Q: What does the study of a defect (r²SCAN, against HSE06's band edges) give for the silver interstitial (Ag(i)) in orthorhombic perovskite LaGaO3?
A: The defect formation enthalpy at mid-gap EF under the growth conditions most favourable to the defect is 6.61 eV and the interstitial formation energy at mid-gap (elemental reference) is 6.61 eV.

Task: estimate the DFT-r2SCAN result for trigonal Li3CaZn8 (P3m1).
Answer: reflectivity at 450 nm 71 %, reflectivity at 550 nm 70 %, reflectivity at 633 nm 71 % and reflectivity at 650 nm 71 %